| Compound | Space group | Theory | Remark | Result |
|---|---|---|---|---|
| orthorhombic Mg2CdTeS2 | Cmc2_1, No. 36 | r²SCAN+rVV10 | - | lattice thermal conductivity κa at 300 K from r2SCAN BTE calculations 5.18 W/mK; phonon thermal conductivity along b at 300 K from r²SCAN Boltzmann transport calculations 5.32 W/mK; κL,c(300 K) from DFT (r2SCAN) + phonon BTE 6.62 W/mK; κ-weighted median phonon MFP (r2SCAN, BTE, 300 K) 142.1 nm; mean κ_lat at 300 K with no phonon–isotope scattering (r2SCAN phonon BTE) 5.84 W/mK; four-phonon contribution to the total scattering rate of heat-carrying phonons at 300 K (BTE, r2SCAN) 14.7 % |
| tetragonal Ba3Ta2O7 | I4/mmm, No. 139 | DFT-r2SCAN | without scattering by electrons; metallic, and in good metals electrons carry most of the heat; the lattice part leaves out scattering by electrons, so may be too high | lattice thermal conductivity κa at 300 K from r2SCAN BTE calculations 9.29 W/mK; phonon thermal conductivity along b at 300 K from r²SCAN Boltzmann transport calculations 9.29 W/mK; κL,c(300 K) from DFT (r2SCAN) + phonon BTE 3.79 W/mK; mean κ_lat at 300 K with no phonon–isotope scattering (r2SCAN phonon BTE) 7.49 W/mK; maximum directional lattice thermal conductivity at 300 K from the Boltzmann transport equation with r2SCAN 9.29 W/mK |
| monoclinic In2Te2Se | Cc, No. 9 | DFT-r2SCAN | - | lattice thermal conductivity κa at 300 K from r2SCAN BTE calculations 1.97 W/mK; phonon thermal conductivity along b at 300 K from r²SCAN Boltzmann transport calculations 1.38 W/mK; κL,c(300 K) from DFT (r2SCAN) + phonon BTE 2.11 W/mK; κ-weighted median phonon MFP (r2SCAN, BTE, 300 K) 54.6 nm; mean κ_lat at 300 K with no phonon–isotope scattering (r2SCAN phonon BTE) 1.78 W/mK; four-phonon contribution to the total scattering rate of heat-carrying phonons at 300 K (BTE, r2SCAN) 20.0 % |
| rhombohedral PtI2 | R-3, No. 148 | r²SCAN+rVV10 | - | lattice thermal conductivity κa at 300 K from r2SCAN BTE calculations 0.84 W/mK; phonon thermal conductivity along b at 300 K from r²SCAN Boltzmann transport calculations 0.84 W/mK; κL,c(300 K) from DFT (r2SCAN) + phonon BTE 0.73 W/mK; κ-weighted median phonon MFP (r2SCAN, BTE, 300 K) 54.6 nm; mean κ_lat at 300 K with no phonon–isotope scattering (r2SCAN phonon BTE) 0.81 W/mK; four-phonon contribution to the total scattering rate of heat-carrying phonons at 300 K (BTE, r2SCAN) 12.2 % |
| tetragonal CuHg2AlS4 | I-4, No. 82 | DFT-r2SCAN | - | lattice thermal conductivity κa at 300 K from r2SCAN BTE calculations 0.91 W/mK; phonon thermal conductivity along b at 300 K from r²SCAN Boltzmann transport calculations 0.91 W/mK; κL,c(300 K) from DFT (r2SCAN) + phonon BTE 0.83 W/mK; κ-weighted median phonon MFP (r2SCAN, BTE, 300 K) 35.4 nm; mean κ_lat at 300 K with no phonon–isotope scattering (r2SCAN phonon BTE) 0.88 W/mK; four-phonon contribution to the total scattering rate of heat-carrying phonons at 300 K (BTE, r2SCAN) 38.8 % |
| Nb2Pd3Se8 | Pbam | r²SCAN+rVV10 | - | lattice thermal conductivity κa at 300 K from r2SCAN BTE calculations 3.16 W/mK; phonon thermal conductivity along b at 300 K from r²SCAN Boltzmann transport calculations 2.52 W/mK; κL,c(300 K) from DFT (r2SCAN) + phonon BTE 20.60 W/mK; κ-weighted median phonon MFP (r2SCAN, BTE, 300 K) 81.8 nm; mean κ_lat at 300 K with no phonon–isotope scattering (r2SCAN phonon BTE) 9.07 W/mK; four-phonon contribution to the total scattering rate of heat-carrying phonons at 300 K (BTE, r2SCAN) 6.5 % |
| monoclinic Rb2UWSb2O12 | P2, No. 3 | DFT-r2SCAN | - | lattice thermal conductivity κa at 300 K from r2SCAN BTE calculations 3.24 W/mK; phonon thermal conductivity along b at 300 K from r²SCAN Boltzmann transport calculations 2.89 W/mK; κL,c(300 K) from DFT (r2SCAN) + phonon BTE 0.68 W/mK; κ-weighted median phonon MFP (r2SCAN, BTE, 300 K) 13.4 nm; mean κ_lat at 300 K with no phonon–isotope scattering (r2SCAN phonon BTE) 2.27 W/mK; four-phonon contribution to the total scattering rate of heat-carrying phonons at 300 K (BTE, r2SCAN) 11.0 % |
| rhombohedral BiInTe2 | R-3m, No. 166 | r²SCAN+rVV10 | without scattering by electrons | lattice thermal conductivity κa at 300 K from r2SCAN BTE calculations 1.57 W/mK; phonon thermal conductivity along b at 300 K from r²SCAN Boltzmann transport calculations 1.57 W/mK; κL,c(300 K) from DFT (r2SCAN) + phonon BTE 1.36 W/mK; mean κ_lat at 300 K with no phonon–isotope scattering (r2SCAN phonon BTE) 1.51 W/mK; maximum directional lattice thermal conductivity at 300 K from the Boltzmann transport equation with r2SCAN 1.57 W/mK |